| compound | symmetry | theory | result |
|---|---|---|---|
| AuBr₃Rb | C2/m, No. 12 | r²SCAN+rVV10 shifted to the HSE06 gap | long-wavelength refractive index 3.02; ε∞ 9.11; Δn(λ → ∞) 1.574; optical anisotropy Δn (589 nm) 0.947; E_onset (direct absorption, α = 1/μm) 0.86 eV |
| La₆Sn₂Zn | P6̄2m, No. 189 | r2SCAN | V/N 32.4 A^3/atom |